First-principles data

[r2SCAN] Sr2Rh2Ge in Fdd2: unit-cell volume (Z = 8) = 929.2 Å³, volume per atom = 23.23 Å³
[vdW-DF-cx] gamma′-Fe4N in Pm-3m: unit-cell volume = 52.20 Å³, number of atoms in the cell = 5